{"formula": "GaInZnTe4", "sg": "I-4", "xc": "r²SCAN+rVV10", "hole mass (in the ab plane) [m_e]": 0.44, "hole mass (along c) [m_e]": 0.57}
{"formula": "NpCe2Na3S6", "sg": "C2/m", "xc": "r2SCAN meta-GGA", "hole mass (along b) [m_e]": 43, "hole mass (along a) [m_e]": 44}
{"formula": "YGdS2F2", "sg": "P4mm", "xc": "r2SCAN meta-GGA", "hole mass (in the ab plane) [m_e]": 0.50, "hole mass (along c) [m_e]": 7.0}
{"formula": "C11H16N4O5", "sg": "P21", "xc": "r²SCAN+rVV10", "hole mass (along a) [m_e]": 1.4}